Computed values

r2SCAN run on triclinic EuRhF6 in P-1 finished: per-atom electron population of the occupied Eu(5d) states = 0.8, Eu 5d-band center vs. VBM (occupied states) = -4.77 eV, per-atom electron population of the occupied Eu(4f) states = 6.2, Eu 4f-band center vs. VBM (occupied states) = -1.15 eV, per-atom electron population of the occupied Rh(4d) states = 7.0, Rh 4d-band center vs. VBM (occupied states) = -2.12 eV
r²SCAN+rVV10 run on Cs5CuPoO2 in P4/mmm finished: per-atom electron population of the occupied O(2p) states = 5.3, O 2p-band center vs. VBM (occupied states) = -2.19 eV
r2SCAN run on CeNiC2 in Amm2 finished: per-atom electron population of the occupied C(2p) states = 3.2, normalized first moment of the occupied C 2p projected density of states about E_F = -5.26 eV
r²SCAN+rVV10 run on orthorhombic C2H10Cl4N2Zn in P2_12_12_1 finished: per-atom electron population of the occupied N(2p) states = 3.9, N 2p-band center vs. VBM (occupied states) = -7.19 eV, per-atom electron population of the occupied H(1s) states = 0.5, H 1s-band center vs. VBM (occupied states) = -5.90 eV, per-atom electron population of the occupied Zn(3d) states = 10, Zn 3d-band center vs. VBM (occupied states) = -4.54 eV
r²SCAN+rVV10 run on triclinic C5H4LiNO3S in P-1 finished: per-atom electron population of the occupied H(1s) states = 0.7, H 1s-band center vs. VBM (occupied states) = -5.23 eV, per-atom electron population of the occupied S(3p) states = 1.5, S 3p-band center vs. VBM (occupied states) = -6.31 eV
r2SCAN run on tetragonal Co3Si in I4/mcm finished: per-atom electron population of the occupied Co(3d) states = 7.9, normalized first moment of the occupied Co 3d projected density of states about E_F = -2.31 eV, per-atom electron population of the occupied Si(3p) states = 3.0, normalized first moment of the occupied Si 3p projected density of states about E_F = -4.93 eV
r2SCAN run on tetragonal Co2HfGa in P4/mmm finished: per-atom electron population of the occupied Ga(4p) states = 2.5, normalized first moment of the occupied Ga 4p projected density of states about E_F = -3.59 eV
r2SCAN run on trigonal TiAgB in P-3m1 finished: per-atom electron population of the occupied Ti(3d) states = 2.9, normalized first moment of the occupied Ti 3d projected density of states about E_F = -2.08 eV, per-atom electron population of the occupied Ag(4d) states = 9.8, normalized first moment of the occupied Ag 4d projected density of states about E_F = -4.82 eV, per-atom electron population of the occupied B(2p) states = 2.6, normalized first moment of the occupied B 2p projected density of states about E_F = -5.04 eV
r²SCAN+rVV10 run on monoclinic RbCu2(CN)3·H2O in P2_1/c finished: per-atom electron population of the occupied Rb(4p) states = 6.0, Rb 4p-band center vs. VBM (occupied states) = -10.19 eV, per-atom electron population of the occupied Cu(3d) states = 9.6, Cu 3d-band center vs. VBM (occupied states) = -1.43 eV, per-atom electron population of the occupied C(2p) states = 2.6, C 2p-band center vs. VBM (occupied states) = -4.37 eV
r2SCAN run on RbSb2(PO4)(SO4)2 in P-1 finished: per-atom electron population of the occupied P(3p) states = 1.1, P 3p-band center vs. VBM (occupied states) = -5.91 eV, per-atom electron population of the occupied S(3p) states = 1.2, S 3p-band center vs. VBM (occupied states) = -6.31 eV, per-atom electron population of the occupied O(2p) states = 4.9, O 2p-band center vs. VBM (occupied states) = -3.30 eV
r2SCAN run on TaRuAs in P-6m2 finished: per-atom electron population of the occupied Ta(5d) states = 4.0, normalized first moment of the occupied Ta 5d projected density of states about E_F = -3.05 eV, per-atom electron population of the occupied Ru(4d) states = 7.3, normalized first moment of the occupied Ru 4d projected density of states about E_F = -2.99 eV, per-atom electron population of the occupied As(4s) states = 1.5, normalized first moment of the occupied As 4s projected density of states about E_F = -12.68 eV
r²SCAN+U run on tetragonal BiMnSbO6 in P4_2nm finished: per-atom electron population of the occupied Bi(6s) states = 1.2, normalized first moment of the occupied Bi 6s projected density of states about E_F = -9.99 eV, per-atom electron population of the occupied Bi(6p) states = 1.1, normalized first moment of the occupied Bi 6p projected density of states about E_F = -5.68 eV, per-atom electron population of the occupied Mn(3d) states = 5.0, normalized first moment of the occupied Mn 3d projected density of states about E_F = -3.48 eV
r2SCAN run on Ba3PbTa2O9 in P-3m1 finished: per-atom electron population of the occupied Ta(5d) states = 2.4, Ta 5d-band center vs. VBM (occupied states) = -4.38 eV, per-atom electron population of the occupied O(2p) states = 5.0, O 2p-band center vs. VBM (occupied states) = -3.00 eV
r2SCAN run on orthorhombic BiSc2RuO8 in Cmmm finished: per-atom electron population of the occupied Bi(6s) states = 1.1, Bi 6s-band center vs. VBM (occupied states) = -9.14 eV, per-atom electron population of the occupied Bi(6p) states = 1.1, Bi 6p-band center vs. VBM (occupied states) = -4.75 eV, per-atom electron population of the occupied Sc(3d) states = 1.1, Sc 3d-band center vs. VBM (occupied states) = -3.33 eV
r²SCAN+U+rVV10 run on trigonal Rb2CuVCl6 in P-3m1 finished: per-atom electron population of the occupied Rb(4p) states = 6.0, Rb 4p-band center vs. VBM (occupied states) = -10.64 eV, per-atom electron population of the occupied Cu(3d) states = 9.8, Cu 3d-band center vs. VBM (occupied states) = -0.95 eV, per-atom electron population of the occupied V(3d) states = 3.4, V 3d-band center vs. VBM (occupied states) = -2.88 eV
r²SCAN+rVV10 run on K2MnSb2Se6 in C2/m finished: per-atom electron population of the occupied Sb(5p) states = 2.4, per-atom electron population of the occupied Se(4p) states = 4.7, normalized first moment of the occupied Se 4p projected density of states about E_F = -2.71 eV